r²SCAN predicts that RbCuRuF6 (space group C2/c) has a per-atom electron population of the occupied F(2p) states of 5.6 and an occupied F 2p band center relative to the valence band maximum of -5.59 eV.